Simulation summary

Q: What does r²SCAN give for MoNiAs (space group Pnma)?
A: The E above hull is 81 meV atom⁻¹, the atomisation energy per atom is 4.56 eV atom⁻¹, the N(EF) is 0.50 per eV per atom, the bare Sommerfeld coefficient is 3.57 mJ/(mol K²) and the calculated density is 9.44 g/cc.

Q: What does r²SCAN give for La4Mg3Pd (space group #123)?
A: The E above hull is 38 meV atom⁻¹, the atomisation energy per atom is 3.40 eV atom⁻¹, the N(EF) is 0.87 per eV per atom, the bare Sommerfeld coefficient is 16.48 mJ/(mol K²) and the calculated density is 5.15 g/cc.

Q: What does r²SCAN give for ordered Y3Mg1.5Zn0.5 (space group #11)?
A: The E above hull is 54 meV atom⁻¹, the atomisation energy per atom is 3.23 eV atom⁻¹, the N(EF) is 0.94 per eV per atom, the bare Sommerfeld coefficient is 11.15 mJ/(mol K²) and the calculated density is 4.01 g/cc.

Task: estimate the r²SCAN+rVV10 result for BaPtBiAs (space group #63).
Answer: E above hull 21 meV atom⁻¹, atomisation energy per atom 4.36 eV atom⁻¹, N(EF) 0.32 per eV per atom, bare Sommerfeld coefficient 3.00 mJ/(mol K²), calculated density 9.52 g/cc and E_form (SOC) -0.856 eV atom⁻¹

Task: estimate the r²SCAN result for La9In4C (space group I4/m).
Answer: E above hull 18 meV atom⁻¹, atomisation energy per atom 4.24 eV atom⁻¹, N(EF) 0.60 per eV per atom, bare Sommerfeld coefficient 19.7 mJ/(mol K²) and calculated density 6.28 g/cc

Task: estimate the r²SCAN result for CaMgAg4 (space group #216).
Answer: E above hull 31 meV atom⁻¹, atomisation energy per atom 2.74 eV atom⁻¹, N(EF) 0.47 per eV per atom, bare Sommerfeld coefficient 6.66 mJ/(mol K²) and calculated density 6.68 g/cc

Task: estimate the r²SCAN result for Ni9Ga2Al (space group #123).
Answer: E above hull 0.0 meV atom⁻¹, atomisation energy per atom 4.59 eV atom⁻¹, N(EF) 0.51 per eV per atom, bare Sommerfeld coefficient 14.5 mJ/(mol K²) and calculated density 8.71 g/cc

Task: estimate the r²SCAN+U result for Ag2NiPO4 (space group #31).
Answer: E above hull 183 meV atom⁻¹, N(EF) 0.09 per eV per atom, bare Sommerfeld coefficient 1.76 mJ/(mol K²) and calculated density 5.86 g/cc